{"compound": "MoCs4F7", "space_group": "C2/m", "method": "r2SCAN+U shifted to the HSE06 gap", "refractive index in the long-wavelength limit": 1.52, "ε_inf": 2.30, "refractive index at a wavelength of 589 nm": 1.53, "long-wavelength birefringence": 0.009, "optical anisotropy Δn (589 nm)": 0.009, "Abbe's number": 57}